First-principles data

Compound; Space group; Functional; Result
Co6OF11; No. 1; r2SCAN+U; magnetisation 0.056 T
Ir2Eu3H12; No. 164; r2SCAN; magnetisation 1.29 T
IrY4Te; No. 62; r2SCAN; "magnetisation 0.031 T; spin polarisation at Fermi level 0.0 %"
Fe3Zn10; Fmm2; r2SCAN; "magnetisation 0.47 T; spin polarisation at Fermi level -49 %"
Ga4WTi5; No. 123; r2SCAN; "magnetisation 0.070 T; spin polarisation at Fermi level -11 %"
ReHfNa2O6; No. 87; r2SCAN; "magnetisation 0.032 T; spin polarisation at Fermi level 14 %"
CrSc2Tl3Te6; No. 12; r2SCAN+rVV10; "magnetisation 0.099 T; spin polarisation at Fermi level 77 %"
EuFeOSe; P4/nmm; r2SCAN; "magnetisation 0.49 T; spin polarisation at Fermi level 100 %"
CoFe3Mo2; No. 194; r2SCAN; "magnetisation 1.48 T; spin polarisation at Fermi level -24 %"
VRbCs2F6; No. 166; r2SCAN+U; magnetisation 0.12 T
Pt5Ni6; No. 1; r2SCAN; "magnetisation 0.57 T; spin polarisation at Fermi level -57 %"
In2MnZnO6; No. 146; r2SCAN+U; magnetisation 0.31 T